trigonal DyAl2C2 in P-3m1, trigonal by r2SCAN => density 6.27 g/cm³, energy above competing phases 30 meV/atom, states at Fermi level 0.18 per eV per atom
cubic Be3N2 in Pn-3m, cubic by r2SCAN => density 2.75 g/cm³, cohesive energy 5.11 eV/atom [expt.: Be3N2 (cubic D5_3, Ia-3): density 2.73 g/cm³]
RbBa3NbO6 in R-3c by r2SCAN => density 5.80 g/cm³, energy above competing phases 21 meV/atom, cohesive energy 5.58 eV/atom
non-crystalline Ge13.4B12Si9.9O64.7 by r²SCAN+rVV10 (remark: a learned potential made the glass) => density 2.684 g/cm³, Young's modulus 36.760 GPa, mean coordination of the cations 3.667, mean bond length 1.604 Å, formation energy -2.318 eV/atom